compound & space group & theory & u$_{rms}$,∥c(In, 298 K) [Å] & In RMS displacement ⊥ c at 298 K [Å] & u$_{rms}$,∥c(Sb, 298 K) [Å] & Sb RMS displacement ⊥ c at 298 K [Å] & u$_{rms}$,∥c(F, 298 K) [Å] & F RMS displacement ⊥ c at 298 K [Å] \\
\hline
InSb$_3$F$_{18}$ & #165 & r²SCAN+rVV10 & 0.094 & 0.113 & 0.106 & 0.108 & 0.140 & 0.142 \\